Calculated properties

* BaAl4O7 (No. 62), electron carriers: HSE06 + spin-orbit coupling thermoelectric power at 900 K and a carrier density of 1e+18 cm⁻³ -524 μV/K, thermoelectric power at 900 K and a carrier density of 1e+19 cm⁻³ -328 μV/K, thermoelectric power at 900 K and a carrier density of 1e+20 cm⁻³ -149 μV/K
* double perovskite Sr2InSbO6, holes: r2SCAN + spin-orbit coupling thermoelectric power at 900 K and a carrier density of 1e+18 cm⁻³ 816 μV/K, thermoelectric power at 900 K and a carrier density of 1e+19 cm⁻³ 618 μV/K, thermoelectric power at 900 K and a carrier density of 1e+20 cm⁻³ 420 μV/K, thermoelectric power at 900 K and a carrier density of 1e+21 cm⁻³ 224 μV/K
* Nb4AlC3 MAX phase, electron carriers: r2SCAN + spin-orbit coupling (remark: The undoped crystal's own electrons and holes change the coefficient by 10 μV/K or more up to 10²⁰ per cm³ at 300 K, up to 10²¹ at 600 K and up to 10²¹ at 900 K, and the second set's often at heavier doping and lower temperature too. Those values hang on the overlap, and on giving electrons and holes the same relaxation time. r2SCAN can close a real gap. HSE06 gives these bands no gap) thermoelectric power at 900 K and a carrier density of 1e+18 cm⁻³ -37 μV/K, thermoelectric power at 900 K and a carrier density of 1e+19 cm⁻³ -37 μV/K, thermoelectric power at 900 K and a carrier density of 1e+20 cm⁻³ -37 μV/K, thermoelectric power at 900 K and a carrier density of 1e+21 cm⁻³ -36 μV/K
* BaCa4Se5 (No. 12), holes: HSE06 + spin-orbit coupling thermoelectric power at 900 K and a carrier density of 1e+18 cm⁻³ 638 μV/K, thermoelectric power at 900 K and a carrier density of 1e+19 cm⁻³ 440 μV/K, thermoelectric power at 900 K and a carrier density of 1e+20 cm⁻³ 248 μV/K, thermoelectric power at 900 K and a carrier density of 1e+21 cm⁻³ 93 μV/K
* PbCdO3 (No. 62), electron carriers: HSE06 + spin-orbit coupling thermoelectric power at 900 K and a carrier density of 1e+18 cm⁻³ -356 μV/K, thermoelectric power at 900 K and a carrier density of 1e+19 cm⁻³ -210 μV/K, thermoelectric power at 900 K and a carrier density of 1e+20 cm⁻³ -73 μV/K